Computed values

r2SCAN+U predicts that CaTiP2O6 [P21] has a unit cell volume (80 atoms) of 1035 Å³ and a volume per atom of 12.94 Å³.
rVV10 gives PbCl2 [P3m1] a unit cell volume (Z = 3) of 275.0 Å³ and a volume per atom of 30.56 Å³.
r2SCAN+rVV10 gives Ag7CuI5Br3 [R3m] a unit cell volume (hexagonal axes, Z = 3) of 1519 Å³.
PBE gives HfV3 [P4/mmm] a unit cell volume (Z = 1) of 62.76 Å³ and a volume per atom of 15.69 Å³.
CHGNet 0.3.0 (machine-learned potential) predicts that NO2PbSb [P4/mmm] has a unit cell volume of 69.05 Å³, a number of atoms in the cell of 5 and a volume per atom of 13.81 Å³.
optB88-vdW predicts that Ga2SbSe [P-3m1] has a unit cell volume (8 atoms) of 224.2 Å³.
PBE predicts that lead scandium tantalate [P4/mmm] has a unit cell volume of 137.9 Å³, a number of atoms in the cell of 10 and a volume per atom of 13.79 Å³.
PBEsol predicts that phosphorus oxynitride [Pnma] has a unit cell volume (Z = 8) of 359.3 Å³ and a volume per atom of 14.97 Å³.
Stillinger-Weber (force field) gives Cd4S2SeTe [P3m1] a unit cell volume of 220.9 Å³ and a number of formula units Z of 1.
r2SCAN predicts that Ca2Zn2HfN4 [C2/m] has a unit cell volume of 493.6 Å³ and a number of formula units Z of 4.
HSE06+D3(BJ) predicts that palladium diselenide [C2/c] has a unit cell volume of 235.1 Å³, a number of formula units Z of 4 and a volume per atom of 19.59 Å³.
PBEsol gives alpha-quartz beryllium fluoride [P3121] a unit cell volume (Z = 3) of 103.5 Å³.